crystal	symmetry	theory	remark	result
amorphous Zn₀.₇₃Mg₀.₂₇Ox	-	r²SCAN+rVV10	a learned potential made the glass	density 4.795 g/cm³; tensile modulus 95.647 GPa; average cation coordination number 4.103; average nearest-neighbor bond length 1.981 Å; formation energy -1.865 eV atom⁻¹
tetragonal GeLa₈Sb₅	I-4	r²SCAN+rVV10	-	density 6.67 g/cm³; formation energy with respect to competing phases 9 meV per atom; cohesive energy per atom 4.98 eV atom⁻¹; electronic DOS g(EF) 1.09 per eV per atom